Simulation summary

- Ca$_2$AgZn$_4$Ge$_3$ in P-4m2: r2SCAN reflectivity at 450 nm 52 %, reflectivity at 550 nm 48 %, reflectivity at 633 nm 46 %, reflectivity at 650 nm 46 %
- Rh$_3$PdSn$_2$ in Pmc2$_1$: r2SCAN reflectivity at 450 nm 51 %, reflectivity at 550 nm 54 %, reflectivity at 633 nm 57 %, reflectivity at 650 nm 58 %
- Sr$_2$NiSbN in P4/mmm: r2SCAN reflectivity at 450 nm 34 %, reflectivity at 550 nm 45 %, reflectivity at 633 nm 46 %, reflectivity at 650 nm 47 %
- Mg$_3$Rh$_2$PtIn$_3$ in P-62m: r2SCAN reflectivity at 450 nm 45 %, reflectivity at 550 nm 49 %, reflectivity at 633 nm 51 %, reflectivity at 650 nm 53 %
- SrNiBi$_2$ in C2/m: r²SCAN+rVV10 reflectivity at 450 nm 33 %, reflectivity at 550 nm 56 %, reflectivity at 633 nm 63 %, reflectivity at 650 nm 64 %
- MgRh$_{14}$Ir in P4/mmm: r2SCAN reflectivity at 450 nm 75 %, reflectivity at 550 nm 81 %, reflectivity at 633 nm 84 %, reflectivity at 650 nm 83 %
- Y$_5$PdS$_4$ in C2/m: r2SCAN reflectivity at 450 nm 32 %, reflectivity at 550 nm 46 %, reflectivity at 633 nm 56 %, reflectivity at 650 nm 56 %
- Ta$_2$NiSe$_6$ in C2/m: r²SCAN+rVV10 reflectivity at 450 nm 34 %, reflectivity at 550 nm 36 %, reflectivity at 633 nm 37 %, reflectivity at 650 nm 36 %
- AgS in Cmcm: r2SCAN reflectivity at 450 nm 17 %, reflectivity at 550 nm 11 %, reflectivity at 633 nm 18 %, reflectivity at 650 nm 18 %
- Mg2AuZn in P21/m: r2SCAN reflectivity at 450 nm 72 %, reflectivity at 550 nm 74 %, reflectivity at 633 nm 74 %, reflectivity at 650 nm 74 %
- Sr3Zn3Ga2 in Cmcm: r2SCAN reflectivity at 450 nm 49 %, reflectivity at 550 nm 57 %, reflectivity at 633 nm 59 %, reflectivity at 650 nm 58 %
- Y$_8$P$_3$OSe$_4$ in R-3m: r2SCAN reflectivity at 450 nm 21 %, reflectivity at 550 nm 14 %, reflectivity at 633 nm 36 %, reflectivity at 650 nm 41 %